First-principles data

YLuLa2O6 (space group Pm, #6) was studied in SevenNet-l3i5+D3(BJ) (machine-learned potential), where its conventional cell volume (Z = 1) equals 145.7 Å³.
RuY2LuGdBr5 (space group P1, #1) was studied in r2SCAN, where its conventional cell volume equals 600.2 Å³ and its number of atoms in the cell equals 20.
Within AM05, Cu2Pd7 (space group C2/m, #12) is found to have a conventional cell volume of 248.4 Å³, a number of formula units Z of 2 and a volume per atom of 13.80 Å³.
α-elemental thallium was studied in PBE (remark: doubtful: the k-mesh, or the interpolation on it, may be too coarse), where its conventional cell volume (2 atoms) equals 62.97 Å³ and its volume per atom equals 31.49 Å³.
VHfF6 (space group Fm-3m, #225) was studied in SCAN+rVV10, where its conventional cell volume equals 523.5 Å³ and its number of formula units Z equals 4.
cristobalite-type BAsO4 (space group I-4) was studied in PBE, where its conventional cell volume equals 144.6 Å³ and its number of formula units Z equals 2.
Within r2SCAN+rVV10, CrTe5 (space group Cmcm, #63) is found to have a conventional cell volume (24 atoms) of 759.9 Å³.
Within r2SCAN, γ-AlLiSiO4 is found to have a conventional cell volume (28 atoms) of 322.3 Å³ and a volume per atom of 11.51 Å³.
Within PBE, PtTaSi (space group Pnma, #62) is found to have a conventional cell volume (Z = 4) of 184.3 Å³.
Within r2SCAN+U, PuU3K4O12 (space group Im-3m, #229) is found to have a conventional cell volume (Z = 2) of 634.0 Å³ and a volume per atom of 15.85 Å³.
Ga2PAs (space group Pmc2_1, #26) was studied in GFN1-xTB (tight binding), where its conventional cell volume (8 atoms) equals 185.4 Å³.
Ni2ReCa2 (space group C2/m, #12) was studied in r2SCAN, where its conventional cell volume equals 189.4 Å³ and its number of formula units Z equals 2.